V$_{2}$Ca$_{2}$BaO$_{8}$ (R$\bar{3}$m, no. 166) by DFT-r2SCAN => nearest neighbours (V–O) 1.71 Å, nearest neighbours (Ca–O) 2.39 Å, nearest neighbours (Ba–O) 2.66 Å
Eu$_{2}$Rb$_{2}$SbAs (P4mm, no. 99) by r2SCAN+rVV10 => nearest neighbours (Eu–As) 3.06 Å, nearest neighbours (Eu–Sb) 3.24 Å, nearest neighbours (Rb–Sb) 3.55 Å, nearest neighbours (Rb–As) 3.59 Å
ordered PtTe$_{0.5}$Se$_{0.5}$ (R3m, no. 160) by r2SCAN+rVV10 => nearest neighbours (Pt–Se) 2.46 Å, nearest neighbours (Pt–Te) 2.58 Å
MnAg$_{5}$Cl$_{12}$ (C2/m, no. 12) by r2SCAN+rVV10 => nearest neighbours (Mn–Cl) 2.29 Å, nearest neighbours (Ag–Cl) 2.41 Å
PaRb$_{3}$S$_{8}$ (I$\bar{4}$2m, no. 121) by r2SCAN+rVV10 => nearest neighbours (S–S) 2.09 Å, nearest neighbours (Pa–S) 2.69 Å, nearest neighbours (Rb–S) 3.23 Å
La$_{6}$SiP$_{4}$ (Cmcm, no. 63) by r2SCAN+rVV10 => nearest neighbours (La–P) 2.90 Å, nearest neighbours (La–Si) 3.05 Å
NpNaGeO$_{5}$ (C2/c, no. 15) by r2SCAN+U => nearest neighbours (Ge–O) 1.75 Å, nearest neighbours (Np–O) 2.08 Å, nearest neighbours (Na–O) 2.37 Å
BaB$_{2}$S$_{4}$ (Cccm, no. 66) by DFT-r2SCAN => nearest neighbours (B–S) 1.93 Å, nearest neighbours (Ba–S) 3.24 Å
RhFeSb$_{6}$ (C2/m, no. 12) by DFT-r2SCAN => nearest neighbours (Fe–Sb) 2.57 Å, nearest neighbours (Rh–Sb) 2.61 Å
K$_{4}$W$_{2}$O$_{6}$S$_{2}$·3H$_{2}$O (C2/c, no. 15) by DFT-r2SCAN => nearest neighbours (O–H) 0.97 Å, nearest neighbours (W–O) 1.76 Å, nearest neighbours (W–S) 2.24 Å, nearest neighbours (K–O) 2.72 Å
AlZn$_{2}$Pd$_{5}$ (Pbam, no. 55) by DFT-r2SCAN => nearest neighbours (Pd–Al) 2.49 Å, nearest neighbours (Pd–Zn) 2.60 Å
Sc$_{3}$Si (P4$_{2}$/n, no. 86) by DFT-r2SCAN => nearest neighbours (Sc–Si) 2.77 Å
Ga$_{2}$Ba$_{5}$As$_{6}$ (Pbam, no. 55) by r2SCAN+rVV10 => nearest neighbours (As–As) 2.48 Å, nearest neighbours (Ga–As) 2.50 Å, nearest neighbours (Ba–As) 3.26 Å
Mg3CuAl3Si2 (P-62m) by DFT-r2SCAN => nearest neighbours (Al–Si) 2.55 Å, nearest neighbours (Cu–Al) 2.56 Å, nearest neighbours (Mg–Cu) 2.67 Å
Ni$_{4}$LaGe$_{2}$ (R$\bar{3}$m, no. 166) by DFT-r2SCAN => nearest neighbours (Ni–Ge) 2.33 Å, nearest neighbours (La–Ge) 3.11 Å
Ga$_{6}$InMg$_{5}$ (Immm, no. 71) by DFT-r2SCAN => nearest neighbours (Mg–Ga) 2.91 Å, nearest neighbours (Mg–In) 2.99 Å